Calculated properties

[B3LYP] orthorhombic Sr4SiGeO8 in #22, applied [100]–[001] shear of +2.25%: calculated energy gap = 5.54 eV
[r²SCAN] hexagonal Ti4SbN2S in #187: ρλ along the worst axis = 19.2 ×10⁻¹⁶ Ω m²
[GGA-PBEsol] orthorhombic Hf4Mn in #72, biaxially strained by +1% in the (001) plane: total magnetic moment per atom = 0.15 μB per atom
[GGA-PBEsol] Ga2Al5As5Bi2 in R3m: compression modulus = 60 GPa
[HISS] orthorhombic Bi2SSe2(001) surface in #62, 17.3-Å-thick slab: surface EA = 4.19 eV
[MS-B86bl] tetragonal TaNb2Mo3 in #123: average DOS within approximately ±0.2 eV of the Fermi level = 0.594 states/eV per atom
[r²SCAN] Ca2Ag3ZnGa4 in P-4m2: DOS at E_F = 0.42 per eV per atom
[r²SCAN+rVV10] monoclinic C24H30CdN4O10S2 in #5: bulk-to-shear modulus ratio = 2.44, longitudinal acoustic velocity = 4.10 km/s, shear wave velocity = 2.11 km/s, average acoustic velocity = 2.36 km/s, Debye temperature θ_D = 334 K, minimal lattice thermal conductivity (k_min) = 1.0 W/(m·K)
[r²SCAN] cubic CaAu4As in #216: unscreened intraband plasma energy = 3.40 eV, first (lowest) plasmon energy = 10.30 eV, onset of interband transitions = 0.34 eV, solar-weighted absorptance of an optically thick sample = 50 %, T_vis of a 10 nm film = 17 %, average interband ε₂ between 800 and 2500 nm = 19
[r²SCAN] tau-Ni20AlB14: plasma frequency = 2.27 eV, rms Fermi velocity ⟨v_F²⟩^(1/2) = 1.56 ×10⁵ m/s, electrical resistivity times electron MFP = 16.7 ×10⁻¹⁶ Ω m²
[HSE] orthorhombic Sr2CaSe3 in #63, applied [001]–[010] shear of +2.25% (remark: doubtful): conduction-band effective mass = 0.53 mₑ
[r²SCAN] ZrPt9Zn2 in P4/mmm: G = 86.6 GPa, elastic modulus = 231 GPa, lateral contraction ratio ν = 0.34, ρ = 17.9 g cm⁻³, modulus of hydrostatic compression = 236 GPa, A_U = 0.40
[r²SCAN] crystalline Ta3W on amorphous HfSiO4 with 2 O/nm² between them (remark: a learned potential made the glass; this method failed its lab check): Φ_m,eff = 4.169 eV
[r²SCAN] melt-quenched amorphous Si0.79Al0.21O1.263N0.421 (remark: a learned potential made the glass): DC dielectric constant = 5.47
[r²SCAN+rVV10] orthorhombic NaTl2CaBr5 in #36: E_hull = 36 meV per atom, cohesive energy of the solid = 3.29 eV per atom, ρ = 5.04 g cm⁻³, spin-orbit-corrected formation energy per atom = -1.527 eV per atom
[r²SCAN] tetragonal LaIrAuGe2 in #129: G = 40.9 GPa, elastic modulus = 111 GPa, lateral contraction ratio ν = 0.36, ρ = 11.2 g cm⁻³, modulus of hydrostatic compression = 129 GPa, A_U = 0.87